Formula, Space group, Functional, Remark, Result
TmNbO4, C2/c, r2SCAN meta-GGA, -, unit-cell volume 284.4 Å³; number of formula units Z 4
In7Mo, "Im-3m, no. 229", DFT (PBE), not the ground state, unit-cell volume (Z = 2) 388.9 Å³
Ag4Ga3, "Cm, no. 8", r2SCAN meta-GGA, -, unit-cell volume 239.1 Å³; number of atoms in the cell 14
CaV4O9, "P4/n, no. 85", r2SCAN+U, -, unit-cell volume (Z = 2) 345.5 Å³
MnFe7, "Im-3m, no. 229", PET-OMat-S (machine-learned potential), -, unit-cell volume (Z = 2) 181.0 Å³; volume per atom 11.31 Å³
rock-salt ZrC, Fm-3m, DFT (PBEsol), -, unit-cell volume (8 atoms) 101.9 Å³; volume per atom 12.74 Å³
V3PtS3Se5, "P3m1, no. 156", r2SCAN+rVV10, -, unit-cell volume 241.2 Å³; number of atoms in the cell 12; volume per atom 20.10 Å³
Ni2In4O9, "Cmcm, no. 63", r2SCAN+U, -, unit-cell volume (60 atoms) 711.6 Å³
MgLuNS, "P4/mmm, no. 123", DFT-LDA, -, unit-cell volume 59.27 Å³; number of atoms in the cell 4
Sb4SSe5, "C2/m, no. 12", DFT (PBEsol), -, unit-cell volume 546.8 Å³; number of formula units Z 2
Fe2Sc3F15, P4/mmm, r2SCAN+U, -, unit-cell volume 311.4 Å³; number of atoms in the cell 20
Ga2HfTe4, "P-3m1, no. 164", r2SCAN meta-GGA, -, unit-cell volume (7 atoms) 224.7 Å³